Rb3TlCu2Nb2O2Te6 (P21, monoclinic), Sb_{Te} center by r2SCAN, against HSE06's band edges -> defect acceptor level above the valence band edge 0.97 eV, trap depth of the deepest defect level, relative to the nearest band edge 0.97 eV
La3Rh4Ga2 (C2/m, monoclinic) by r2SCAN -> La 5d orbital occupancy per atom 2.0, centroid of the occupied La 5d PDOS (E_F = 0) -2.36 eV, La 4f orbital occupancy per atom 0.2, centroid of the occupied La 4f PDOS (E_F = 0) -1.83 eV, Rh 4d orbital occupancy per atom 8.4, centroid of the occupied Rh 4d PDOS (E_F = 0) -2.38 eV
TlMnVS3 (Cmcm, orthorhombic) by r2SCAN shifted to the HSE06 gap -> long-wavelength index of refraction 3.10, ε_∞ 9.63, index of refraction at 589 nm 2.71, optical anisotropy Δn in the long-wavelength limit 0.753, birefringence (λ = 589 nm) 0.844, optical absorption edge at 1 μm⁻¹ (direct transitions only) 1.41 eV
TiPd3Zn (C2/c, monoclinic) by r2SCAN -> reflection dip wavelength λ_dip 530 nm, reflectivity at the dip wavelength 51 %